DFT results

Q: What does r2SCAN give for Zn₆Cu₅Mn in Immm?
A: The Mn local moment is 3.79 μ_B.

Task: estimate the HSE06 result for AlTlCs₂Cl₆ in Fm3̄m (ε_biax = -1.5% in the (111) plane).
Answer: computed energy gap 4.80 eV

Q: What does r2SCAN give for Th₂N₂Se in P3̄m1?
A: The frequency of the strongest IR mode is 352 1/cm, the intensity of the strongest IR band is 4981 km/mol, the sum of IR intensities is 7534 km/mol and the wavenumber of the highest-lying longitudinal polar phonon is 610 1/cm.

Task: estimate the r²SCAN+rVV10 result for CdBF₄Br in C2/m.
Answer: avg. Bader charge (Cd) 1.35 e, avg. Bader charge (B) 2.52 e, avg. Bader charge (Br) -0.46 e and avg. Bader charge (F) -0.85 e

Q: What does r²SCAN+rVV10 give for CaRb₂H₂Cl₂ in I4/mmm?
A: The formation enthalpy is -1.54 eV per atom.

Task: estimate the r²SCAN+rVV10 result for C₃₂H₂₄N₂O₁₄Rh₂ in P1̄.
Answer: number of electrons in occupied 2p states per C atom 2.6, C 2p-band center vs. VBM (occupied states) -5.66 eV, number of electrons in occupied 2p states per O atom 4.2 and O 2p-band center vs. VBM (occupied states) -5.87 eV

Q: What does r²SCAN shifted to the HSE06 gap give for Rh₂MnK₂S₆ in C2/m?
A: The computed onset–gap separation (E_onset − E_gap) is 0.09 eV, the photon energy at which the direct absorption coefficient reaches 10 μm⁻¹ is 1.74 eV, the direct contribution to the absorption coefficient at 589 nm is 15 per μm and the limiting efficiency of a 0.5-micrometre-thick solar cell based on the direct absorption spectrum is 27.9 %.

Q: What does r2SCAN give for a randomly mixed alloy of Pt₀.₅Rh₀.₅ in Fm3̄m?
A: The volume is 14.5 Å³ per atom.

Q: What does r2SCAN give for Sc3CoMn2 in P4/mmm?
A: The N(E) within ~0.2 eV of E_F is 0.891 states/eV per atom, the spin polarization P close to the Fermi level is -39.45 % and the largest local spin magnetic moment μ_spin is 3.217 μ_B.

Task: estimate the r2SCAN result for FeNa₆S₄ in P6₃mc.
Answer: ab-plane effective electron mass 18 mₑ and c-axis electron effective mass 7.3 mₑ

Q: What does HSE06 give for amorphous Al50Si50 oxynitride with 12% N (remark: a learned potential made the glass)?
A: The computed E_gap (incl. tail states) is 4.916 eV.

Q: What does r²SCAN + SOC give for holes in the valence band of Zn₄NaAs₃ in R3̄m (remark: The undoped crystal's own electrons and holes change the coefficient by 10 μV/K or more up to 10¹⁹ per cm³ at 600 K and up to 10²⁰ at 900 K, and the second set's often at heavier doping and lower temperature too. Those values, of which some even have their sign reversed, hang on the gap, and on giving electrons and holes the same relaxation time. r2SCAN usually makes a gap too narrow. HSE06 gives these bands a gap of 0.66 eV)?
A: The largest ratio of power factor to scattering time at 300 K is 4.5 ×10¹⁰ W/(m K² s), the largest ratio of power factor to scattering time at 600 K is 14 ×10¹⁰ W/(m K² s) and the largest ratio of power factor to scattering time at 900 K is 26 ×10¹⁰ W/(m K² s).

Task: estimate the r²SCAN+rVV10 result for GaIrCaSr in R3m.
Answer: shear modulus G 10.8 GPa, modulus of elasticity in tension 29.3 GPa, Poisson's ratio σ 0.35, theoretical density 5.36 g/cm3, bulk modulus 26.0 GPa and universal anisotropy index A^U 2.5

Q: What does r2SCAN give for Nb₅Ta₄ in P3̄m1?
A: The volume is 18.0 Å³ per atom.

Task: estimate the PBEsol result for Cr₄TiZr in P3̄m1.
Answer: bulk modulus B_0 202 GPa

Task: estimate the DD-RSH-CAM result for N vacancy in CdC4N2H4Cl2 in C2/m.
Answer: (0/+) thermodynamic transition level above the valence band edge 0.64 eV, (0/+) thermodynamic transition level below the conduction band edge 5.10 eV, (-/0) thermodynamic transition level above the valence band edge 3.90 eV and (-/0) thermodynamic transition level below the conduction band edge 1.83 eV